r2SCAN with HSE06 band edges gives the N(O) defect in orthorhombic CaO₆Pt₃ [Cmmm, no. 65] (8p position with fractional coordinates 0.21, 0.37, 0) (remark: further charges may be stable) an E(1-/0) - E_VBM of 0.60 eV and an E_CBM - E(1-/0) of 0.51 eV. r2SCAN + SOC gives electrons as charge carriers in hexagonal BaPbZn [P6₃/mmc, no. 194] (remark: The undoped crystal's own electrons and holes change the coefficient by 10 μV/K or more up to 10²¹ per cm³ at 300 K, up to 10²¹ at 600 K and up to 10²¹ at 900 K, and the second set's often at heavier doping and lower temperature too. Those values hang on the overlap, and on giving electrons and holes the same relaxation time. r2SCAN can close a real gap) a Seebeck coefficient (1e+18 cm⁻³ doping, 300 K) of -30 μV/K, a Seebeck coefficient (1e+19 cm⁻³ doping, 300 K) of -30 μV/K, a Seebeck coefficient (1e+20 cm⁻³ doping, 300 K) of -31 μV/K and a Seebeck coefficient (1e+21 cm⁻³ doping, 300 K) of -37 μV/K. r2SCAN with HSE06 band edges predicts that the Ni(Be) defect in orthorhombic BaBe₂O₇Si₂ [Pmn2₁, no. 31] has an E_CBM - E(1+/2+) of 7.57 eV, an E(0/1+) - E_VBM of 2.14 eV, an E_CBM - E(0/1+) of 5.50 eV, an E(1-/0) - E_VBM of 5.02 eV and an E_CBM - E(1-/0) of 2.61 eV. r2SCAN+rVV10 predicts that hexagonal ordered SrTe₀.₅S₀.₅ [P6₃/mmc, no. 194] has an electric field gradient Vzz at Sr of -0.28 ×10²¹ V/m², an EFG asymmetry parameter η at the Sr site of 0.00, an unsigned quadrupole coupling constant (QCC) of Sr of 2.07 MHz, a highest NQR transition frequency for Sr of 0.344 MHz, an electric field gradient Vzz at Te of 7.96 ×10²¹ V/m² and an EFG asymmetry parameter η at the Te site of 0.00. r²SCAN predicts that orthorhombic NNa [Pnma, no. 62] has a modulus of elasticity in shear of 26.8 GPa and a modulus of elasticity in tension of 66.5 GPa. MS2 predicts that Sr2HFBr2 [P-4m2] has an E_form of -2.39 eV per atom. r2SCAN+D3(BJ)+SOC predicts that MoRh2Al [P4/mmm] has a V/N of 13.7 Å^3/atom. r2SCAN+U+rVV10 shifted to the HSE06 gap predicts that RbTl2VCl5 [Immm] has an absorption threshold for vertical transitions at α = 1 μm⁻¹ of 3.59 eV, a theoretical offset of the absorption onset above the band gap of 0.11 eV, an absorption threshold for vertical transitions at α = 10 μm⁻¹ of 5.54 eV, a direct absorption coefficient at 589 nm of 0.00 per μm and an ideal PCE at 0.5 μm absorber thickness (direct transitions only) of 0.9 %. r2SCAN + SOC predicts that electrons in Ba3HfSn2O9 [P-3m1] has a Seebeck coefficient (1e+18 cm⁻³ doping, 300 K) of -347 μV/K, a Seebeck coefficient (1e+19 cm⁻³ doping, 300 K) of -164 μV/K and a Seebeck coefficient (1e+20 cm⁻³ doping, 300 K) of -46 μV/K. r2SCAN shifted to the HSE06 gap predicts that triclinic Ag₁₀O₁₃Si₄ [P1̄, no. 2] has a theoretical offset of the absorption onset above the band gap of 0.57 eV, an absorption threshold for vertical transitions at α = 10 μm⁻¹ of 3.47 eV, a direct absorption coefficient at 589 nm of 0.64 per μm and an ideal PCE at 0.5 μm absorber thickness (direct transitions only) of 15.1 %. r²SCAN gives tetragonal MnPt₉Ti₂ [P4/mmm, no. 123] an unsigned quadrupole coupling constant (QCC) of Mn of 7.18 MHz and a highest NQR transition frequency for Mn of 2.15 MHz. r2SCAN+rVV10 gives amorphous Ga₀.₂₇Si₀.₁₉Sb₀.₀₈Te₀.₄₆ (remark: a learned potential made the glass; this method failed its lab check; its conductivities tend to be low) an AF thermal conductivity at 100 K of 0.145 W/m·K, an AF thermal conductivity at 150 K of 0.152 W/m·K, an AF thermal conductivity at 200 K of 0.155 W/m·K, an AF thermal conductivity at 250 K of 0.157 W/m·K, an AF thermal conductivity at 400 K of 0.158 W/m·K and an AF thermal conductivity at 500 K of 0.159 W/m·K. r2SCAN+rVV10 gives monoclinic NdSe₄TbTl₂ [P2/m, no. 10] a ⟨q_Bader⟩(Tl) of 0.57 e, a ⟨q_Bader⟩(Nd) of 1.86 e, a ⟨q_Bader⟩(Tb) of 1.87 e and a ⟨q_Bader⟩(Se) of -1.22 e. r2SCAN+rVV10 gives Ta₃I₇(001) (Cmce) with a MoO₃(100) (Pnma) overlayer a work of separation W_sep of 0.15 J/m2, a closest atomic contact across the interface of 3.30 angstrom and a dipole-induced potential shift at the interface of 1.45 eV. r2SCAN + SOC gives holes in SmN [Fm-3m] (remark: The undoped crystal's own electrons and holes change the coefficient by 10 μV/K or more up to 10¹⁹ per cm³ at 300 K, up to 10²⁰ at 600 K and up to 10²⁰ at 900 K, and the second set's often at heavier doping and lower temperature too. Those values, of which some even have their sign reversed, hang on the gap, and on giving electrons and holes the same relaxation time. r2SCAN usually makes a gap too narrow. In the DFT code and without spin-orbit coupling, HSE06 gives these bands a gap of 0.65 eV) a maximum power factor divided by relaxation time at 300 K of 28 ×10¹⁰ W/(m K² s), a maximum power factor divided by relaxation time at 600 K of 93 ×10¹⁰ W/(m K² s) and a maximum power factor divided by relaxation time at 900 K of 160 ×10¹⁰ W/(m K² s). HSE06 predicts that the orthorhombic F₄K₂OTe (021) surface [Cmcm, no. 63] (top layer K, then KOF₂, from the bulk band edges) has a surface electron affinity χ of 0.62 eV. r2SCAN with HSE06 band edges gives the Co(Mg) defect in high-pressure clinoenstatite (magnesium metasilicate) [C2/c, no. 15] (lattice site 4e (0, 0.1, 0.25), growth environment where the defect forms most readily) a defect formation energy at mid-gap of 0.34 eV. SevenNet-l3i5 (machine-learned potential) predicts that hexagonal C₄SiTl₄ [P6₃mc, no. 186] has a V/N of 17.4 Å^3/atom. r²SCAN gives Ag3Sn [Imm2] an absorptive part of the interband relative permittivity at 0.5 eV of 49, an absorptive part of the interband relative permittivity at 0.75 eV of 54, an absorptive part of the interband relative permittivity at 1 eV of 32, an absorptive part of the interband relative permittivity at 1.25 eV of 29, an absorptive part of the interband relative permittivity at 1.5 eV of 29 and an absorptive part of the interband relative permittivity at 2 eV of 18. r2SCAN+U predicts that tetragonal Cr₂O₆Te [P4₂/mnm, no. 136] has a convex hull distance ΔE_hull of 0.0 meV/atom, a crystallographic density Dx of 5.79 g cm⁻³ and a formation energy E_f calculated with spin–orbit coupling (SOC) of -1.898 eV per atom. phonons at Γ and the response to a field (r2SCAN) gives perovskite bismuth indate [Pna2₁, no. 33] a static relative permittivity supplied to AMSET of 44.5 and an effective polar-optical-phonon (POP) energy of 54 meV. r²SCAN gives the hexagonal MnSn (101̄1) surface [P6/mmm, no. 191] (top layer Sn, then MnSn) a vacuum work function of 4.59 eV. r2SCAN+rVV10 predicts that ZnS(110) (F4̄3m) with a Tc(101̄1) (P6₃/mmc) overlayer has a closest atomic contact across the interface of 2.29 angstrom and a dipole-induced potential shift at the interface of 0.71 eV. r²SCAN predicts that hexagonal Ir₂Mg₃PdY₃ [P6̄2m, no. 189] has an ε1 at 633 nm of -5.9 and an ε″(633 nm) of 19. r²SCAN gives orthorhombic copper diphosphide [Pna2₁, no. 33] a partial DOS of Cu 3d states at EF per eV and Cu atom of 0.19 and a partial DOS of P 3p states at EF per eV and P atom of 0.35. r2SCAN with HSE06 band edges predicts that the C(Al) defect in cubic AlIrMgTi [F4̄3m, no. 216] (remark: further charges may be stable) has an E(1-/0) - E_VBM of 0.01 eV, an E_CBM - E(1-/0) of 1.61 eV, an E(3-/1-) - E_VBM of 0.22 eV and an E_CBM - E(3-/1-) of 1.40 eV. r2SCAN+rVV10 gives monoclinic CeGeKSe₄ [P2₁, no. 4] a V/N of 29.1 Å^3/atom. DD-RSH-CAM predicts that the Vac(Cl) defect in triclinic Cl₂Re₃Se₄Tl [P1̄, no. 2] (Wyckoff position 2i (0.08, 0.92, 0.24)) has an E(0/1+) - E_VBM of 1.32 eV and an E_CBM - E(0/1+) of 1.11 eV. r2SCAN shifted to the HSE06 gap predicts that orthorhombic BaH₆Sr₂ [Immm, no. 71] has a theoretical offset of the absorption onset above the band gap of 1.58 eV, an absorption threshold for vertical transitions at α = 10 μm⁻¹ of 3.96 eV, a direct absorption coefficient at 589 nm of 0.00 per μm and an ideal PCE at 0.5 μm absorber thickness (direct transitions only) of 1.0 %. r²SCAN gives the tetragonal GaNb₂Rh₂Sb (001) surface [I4̄2d, no. 122] (top layer a half layer of Rh, then Nb₂GaSb) a vacuum work function of 3.96 eV. r²SCAN gives orthorhombic H₉Na₂Re [Pnma, no. 62] a me* along b of 1.1 m_0, an electron effective mass me* along the a direction of 1.1 m_0 and an electron effective mass along the c axis of 3.0 m_0. PBEsol + SOC predicts that trigonal C₃HfZr₂ [P3̄m1, no. 164] has a Drude plasma frequency of 3.2 eV, a ⟨v_F²⟩^(1/2) of 0.63 ×10⁶ m/s, a spin-summed density of states at the Fermi energy of 0.12 per eV per atom, an electron–phonon coupling constant λ of 0.16, a transport e-ph coupling strength (λtr) of 0.18 and a phonon energy at 50% of the integrated transport EPC strength λtr of 58 meV.